Task: estimate the GGA-PBE result for Ti4Rh (I4/mmm, no. 139).
Answer: magnetic moment per formula unit 0.00 μB

Q: What does r2SCAN+D4 give for TiTaSe4 (P2/m)?
A: The total spin moment is 0.00 μB/formula unit.

Task: estimate the r²SCAN result for InGaS2 (Pmn2_1, no. 31).
Answer: magnetic moment 0.00 μB per formula unit

Q: What does LAK give for CdCl2-type cobalt chloride (R-3m, no. 166)?
A: The magnetic moment is 3.0 μB per formula unit.

Task: estimate the GGA-PBEsol result for VSi2C3 (P3m1, no. 156).
Answer: magnetic moment 0.27 μB per formula unit

Q: What does GGA-PBE give for K3Mo2OBr10 (I4/mmm, no. 139) (remark: another spin order may be lower)?
A: The net magnetic moment is 3.00 μB/formula unit.

Task: estimate the r2SCAN+rVV10 result for PtNi3 (R-3m, no. 166).
Answer: net magnetic moment per f.u. 2.88 Bohr magnetons

Q: What does r2SCAN+U give for BaMgCrF7 (P21/c)?
A: The total magnetic moment is 3.0 μB/formula unit.

Task: estimate the r2SCAN+rVV10 result for LiBa2GaS4 (P2_1/m, no. 11).
Answer: total magnetic moment 0.00 μB per formula unit

Q: What does r2SCAN+U give for Li6CoAs8O24 (C2)?
A: The net moment is 0.00 μB/formula unit.

Task: estimate the r2SCAN+rVV10 result for YPt2Ge (P63/mmc).
Answer: total magnetic moment 0.00 μB per formula unit

Q: What does HSE give for MgZnSe2 (R3m)?
A: The total spin moment is 0.00 μB per formula unit.

Q: What does AM05 give for Mn4Rh4Bi3Sb (P-43m, no. 215) (remark: another spin order may be lower)?
A: The magnetic moment is 14.32 μB/formula unit.

Task: estimate the revPBE+D3 result for ureyite (NaCrSi2O6) (remark: in its own antiferromagnetic order).
Answer: M_tot 0.00 μB per formula unit

Q: What does r²SCAN give for BiTe2 (P-3m1, no. 164)?
A: The magnetic moment per formula unit is 0.00 μB.

Q: What does HSE06+D3 give for AlSI (Pca2_1, no. 29)?
A: The magnetic moment is 0.00 μB per formula unit.

Task: estimate the r2SCAN+U result for AlVAsO6 (P4_2nm, no. 102).
Answer: total spin moment 0.00 μB/formula unit

Q: What does r²SCAN give for Hf2Nb3C2 (I4/mmm)?
A: The net moment per formula unit is 0.00 μB.

Task: estimate the r²SCAN result for TbMg6Ru (P4mm, no. 99) (remark: 4f moments left out).
Answer: total magnetic moment 0.00 μB per formula unit

Task: estimate the r²SCAN result for Rh5NiAl4 (P4/mmm, no. 123).
Answer: magnetic moment per formula unit 1.76 μB

Q: What does r²SCAN give for Re3MnRu (C2/m)?
A: The total spin moment is 0.00 μB/formula unit.

Task: estimate the DFT-LDA result for Pt2Ge5 (C2/c, no. 15).
Answer: magnetic moment per formula unit 0.00 μB

Task: estimate the GGA-PBE result for Re3Co3Pt2 (P-6m2, no. 187) (remark: another spin order may be lower).
Answer: magnetic moment per formula unit 2.71 μB

Task: estimate the r²SCAN result for MgHgMn2Te4 (R3m, no. 160) (remark: not the ground state).
Answer: net moment 10.0 μB/formula unit

Q: What does HSE06+D3 give for (SeOF3)(PF6) (Pnma)?
A: The magnetic moment is 0.00 μB/formula unit.

Q: What does DFT-LDA give for MgCoO2 (P3m1, no. 156) (remark: other calculations of this phase find no net moment)?
A: The magnetic moment per formula unit is 2.98 μB.

Q: What does r²SCAN give for LiAl4O5(OH)3 (Cm, no. 8)?
A: The net moment is 0.00 μB/formula unit.

Q: What does r2SCAN+D4 give for BiAl2O3F3 (Pnma, no. 62)?
A: The net moment per formula unit is 0.00 μB.

Q: What does r²SCAN give for GaGe2As (R3m, no. 160)?
A: The magnetic moment per formula unit is 0.00 μB.

Q: What does r2SCAN+rVV10 give for β-indium monoselenide?
A: The net magnetic moment is 0.00 μB/formula unit.

Q: What does HSE give for SiB3 (Imma)?
A: The magnetic moment per formula unit is 0.00 μB.

Task: estimate the r²SCAN result for yttrium tetraboride (P4/mbm, no. 127).
Answer: magnetic moment 0.00 μB/formula unit